DFT results

hybrid DFT (HSE06) predicts that InZnAsSe [R3m] has a lattice contribution to the a-axis thermal conductivity at 300 K (HSE06 + BTE) of 9.34 W/(m·K), a phononic thermal conductivity κ<sub>ph</sub> parallel to the crystallographic b axis at 300 K from the BTE at the HSE06 level of 9.34 W/(m·K), a lattice thermal conductivity along the c axis at 300 K (BTE, HSE06) of 9.76 W/(m·K), a HSE06 BTE mean free path Λ<sub>50</sub> at 50% thermal conductivity accumulation at 300 K of 110.3 nm, an isotopically pure mean κ<sub>L</sub> at 300 K (HSE06, BTE) of 9.60 W/(m·K) and a four-phonon scattering fraction for heat-carrying phonons at 300 K (BTE, HSE06) of 13.3 %. hybrid DFT (HSE06) gives InCdSbTe [R3m] a lattice contribution to the a-axis thermal conductivity at 300 K (HSE06 + BTE) of 6.72 W/(m·K), a phononic thermal conductivity κ<sub>ph</sub> parallel to the crystallographic b axis at 300 K from the BTE at the HSE06 level of 6.72 W/(m·K), a lattice thermal conductivity along the c axis at 300 K (BTE, HSE06) of 6.19 W/(m·K), a HSE06 BTE mean free path Λ<sub>50</sub> at 50% thermal conductivity accumulation at 300 K of 138.6 nm, an isotopically pure mean κ<sub>L</sub> at 300 K (HSE06, BTE) of 6.61 W/(m·K) and a four-phonon scattering fraction for heat-carrying phonons at 300 K (BTE, HSE06) of 18.6 %. hybrid DFT (HSE06) gives GaZn<sub>2</sub>AgS<sub>4</sub> [I-42m] a lattice contribution to the a-axis thermal conductivity at 300 K (HSE06 + BTE) of 5.93 W/(m·K), a phononic thermal conductivity κ<sub>ph</sub> parallel to the crystallographic b axis at 300 K from the BTE at the HSE06 level of 5.93 W/(m·K), a lattice thermal conductivity along the c axis at 300 K (BTE, HSE06) of 5.45 W/(m·K), a HSE06 BTE mean free path Λ<sub>50</sub> at 50% thermal conductivity accumulation at 300 K of 136.4 nm, an isotopically pure mean κ<sub>L</sub> at 300 K (HSE06, BTE) of 5.84 W/(m·K) and a four-phonon scattering fraction for heat-carrying phonons at 300 K (BTE, HSE06) of 21.8 %. hybrid DFT (HSE06) gives Hf<sub>7</sub>Ca<sub>2</sub>O<sub>16</sub> [R-3] a lattice contribution to the a-axis thermal conductivity at 300 K (HSE06 + BTE) of 4.50 W/(m·K), a phononic thermal conductivity κ<sub>ph</sub> parallel to the crystallographic b axis at 300 K from the BTE at the HSE06 level of 4.50 W/(m·K), a lattice thermal conductivity along the c axis at 300 K (BTE, HSE06) of 4.27 W/(m·K), a HSE06 BTE mean free path Λ<sub>50</sub> at 50% thermal conductivity accumulation at 300 K of 37.2 nm, an isotopically pure mean κ<sub>L</sub> at 300 K (HSE06, BTE) of 4.43 W/(m·K) and a four-phonon scattering fraction for heat-carrying phonons at 300 K (BTE, HSE06) of 4.6 %. hybrid DFT (HSE06) predicts that Cu<sub>3</sub>Ba<sub>2</sub>O<sub>5</sub> [Cmmm] (remark: without scattering by spins) has a lattice contribution to the a-axis thermal conductivity at 300 K (HSE06 + BTE) of 6.74 W/(m·K), a phononic thermal conductivity κ<sub>ph</sub> parallel to the crystallographic b axis at 300 K from the BTE at the HSE06 level of 5.07 W/(m·K), a lattice thermal conductivity along the c axis at 300 K (BTE, HSE06) of 3.15 W/(m·K), an isotopically pure mean κ<sub>L</sub> at 300 K (HSE06, BTE) of 5.01 W/(m·K) and a maximum directional lattice thermal conductivity κ<sub>lat</sub> at T = 300 K (BTE with HSE06 force constants) of 6.74 W/(m·K).